First-principles data

- tetragonal Ta2Co2Ir (P4/mbm, #127): r2SCAN meta-GGA C11 414 GPa, C12 183 GPa, C13 186 GPa, C33 399 GPa, C44 141 GPa, C66 149 GPa
- hexagonal LaIr6Ge3Si (P-6m2, #187): r2SCAN meta-GGA C11 384 GPa, C12 158 GPa, C13 164 GPa, C33 352 GPa, C44 104 GPa
- C28H20Fe2N4O20Sr (P-1): r²SCAN+rVV10 C11 31.4 GPa, C12 19.8 GPa, C13 15.7 GPa, C22 38.9 GPa, C23 21.6 GPa, C33 57.6 GPa
- tetragonal In2GeS (I-42d, #122): r²SCAN+rVV10 C11 69.9 GPa, C12 47.4 GPa, C13 44.2 GPa, C33 78.4 GPa, C44 31.2 GPa, C66 34.0 GPa
- monoclinic PdCuAg4 (C2/m, #12): r2SCAN meta-GGA C11 180 GPa, C12 101 GPa, C13 89.0 GPa, C22 174 GPa, C23 86.5 GPa, C33 192 GPa
- rhombohedral Fe12As5 (R32, #155): r2SCAN meta-GGA C11 186 GPa, C12 110 GPa, C13 89.9 GPa, C33 159 GPa, C44 57.9 GPa, C14 -10.0 GPa
- Au5Si2Bi2 (P-1): r2SCAN meta-GGA C44 12.2 GPa, C55 16.8 GPa, C66 6.3 GPa, C14 5.4 GPa, C15 -0.2 GPa, C16 0.7 GPa
- monoclinic Sb4O5Br2 (P21/c, #14): r2SCAN meta-GGA C11 37.1 GPa, C12 19.5 GPa, C13 23.2 GPa, C22 67.0 GPa, C23 22.9 GPa, C33 77.8 GPa
- Cu2Au2In (C2/m): r2SCAN meta-GGA C46 0.8 GPa
- monoclinic Ta2SiTe4 (P21/c, #14): r²SCAN+rVV10 C44 12.8 GPa, C55 9.3 GPa, C66 72.3 GPa, C15 -2.7 GPa, C25 3.2 GPa, C35 -0.2 GPa
- AlTe (Fmm2): r²SCAN+rVV10 (remark: elastically unstable) C44 -4.6 GPa, C55 28.5 GPa, C66 13.0 GPa
- tetragonal LaCuAsF (P4/nmm, #129): r2SCAN meta-GGA C11 194 GPa, C12 52.2 GPa, C13 76.9 GPa, C33 133 GPa, C44 60.9 GPa, C66 49.7 GPa
- trigonal MnS2O6F2 (P-3, #147): r²SCAN+U+rVV10 C11 43.8 GPa, C12 3.4 GPa, C13 14.9 GPa, C33 27.9 GPa, C44 14.4 GPa, C14 -6.5 GPa
- K3VO(CO3)(O2)2 (Cm): r2SCAN meta-GGA C44 19.1 GPa, C55 18.7 GPa, C66 8.6 GPa, C15 3.6 GPa, C25 0.8 GPa, C35 0.7 GPa
- monoclinic Ca2GaGeP (P21/m, #11): r²SCAN+rVV10 C46 0.6 GPa
- orthorhombic PbZrO3 (Pba2, #32): r2SCAN meta-GGA C11 185 GPa, C12 72.4 GPa, C13 99.2 GPa, C22 219 GPa, C23 84.4 GPa, C33 178 GPa
- C4H4O2 (P-1): r²SCAN+rVV10 C11 27.9 GPa, C12 16.3 GPa, C13 10.0 GPa, C22 21.9 GPa, C23 5.8 GPa, C33 19.9 GPa
- hexagonal ScVB4 (P6/mmm, #191): r2SCAN meta-GGA C11 625 GPa, C12 61.1 GPa, C13 90.5 GPa, C33 442 GPa, C44 240 GPa
- rhombohedral NbMo6 (R-3m, #166): r2SCAN meta-GGA C11 405 GPa, C12 174 GPa, C13 195 GPa, C33 384 GPa, C44 138 GPa, C14 -30.6 GPa
- rhombohedral ScIn2CrS6 (R3, #146): r²SCAN and PBEsol+U C11 145 GPa, C12 67.6 GPa, C13 59.7 GPa, C33 128 GPa, C44 41.5 GPa, C14 -3.4 GPa
- TbPdAl (P-62m): r2SCAN meta-GGA C11 136 GPa, C12 69.7 GPa, C13 91.7 GPa, C33 141 GPa, C44 50.1 GPa
- orthorhombic Zr4RuCu (Cmmm, #65): r2SCAN meta-GGA C44 62.8 GPa, C55 57.1 GPa, C66 68.2 GPa
- Rb8Sb2Se (Immm): r²SCAN+rVV10 C44 6.6 GPa, C55 5.6 GPa, C66 10.8 GPa
- C6H4ClOTl (I-4): r²SCAN+rVV10 C11 15.1 GPa, C12 10.7 GPa, C13 11.4 GPa, C33 18.0 GPa, C44 6.3 GPa, C66 6.6 GPa
- monoclinic La2YScO6 (P21/c, #14): r2SCAN meta-GGA C44 83.7 GPa, C55 73.1 GPa, C66 72.9 GPa, C15 0.6 GPa, C25 9.3 GPa, C35 -12.0 GPa
- YOF (Pnma): r2SCAN meta-GGA C44 59.4 GPa, C55 58.4 GPa, C66 114 GPa
- rhombohedral Ni3PtAl4 (R3, #146): r2SCAN meta-GGA C11 286 GPa, C12 115 GPa, C13 128 GPa, C33 286 GPa, C44 95.8 GPa, C14 6.2 GPa
- monoclinic CsTiBr3 (C2/m, #12): r²SCAN+U+rVV10 C44 3.2 GPa, C55 3.1 GPa, C66 11.1 GPa, C15 -0.2 GPa, C25 0.1 GPa, C35 0.8 GPa
- monoclinic SrAgVO4 (P21/m, #11): r2SCAN meta-GGA (remark: elastically unstable) C44 -7.2 GPa, C55 26.9 GPa, C66 8.3 GPa, C15 -20.7 GPa, C25 -10.9 GPa, C35 12.4 GPa
- YTiSb (P4/nmm): r2SCAN meta-GGA C11 129 GPa, C12 79.0 GPa, C13 52.3 GPa, C33 168 GPa, C44 51.9 GPa, C66 91.8 GPa
- C16H24Mn2N2O10 (P-1): r²SCAN+rVV10 C11 41.1 GPa, C12 25.6 GPa, C13 13.5 GPa, C22 54.4 GPa, C23 16.2 GPa, C33 41.5 GPa
- Ni4RuAl5 (P4/mmm): r2SCAN meta-GGA C11 260 GPa, C12 140 GPa, C13 146 GPa, C33 263 GPa, C44 128 GPa, C66 136 GPa